First-principles data

crystal & symmetry & functional & result \\
\hline
ordered Hf$_{0.5}$Zr$_{0.25}$Ti$_{0.25}$O$_{2}$ & #111 & MACE-MPA-0 (machine-learned potential) & cell volume V (12 atoms) 132.5 Å³ \\
SrZnInGa2 & C2 & r²SCAN & cell volume V 222.6 Å³; number of atoms in the cell 10 \\
Mg$_{2}$SSe & #122 & r²SCAN & cell volume V 390.7 Å³; number of formula units Z 4 \\
WP$_{2}$O$_{7}$ & #122 & r²SCAN & cell volume V (40 atoms) 508.8 Å³ \\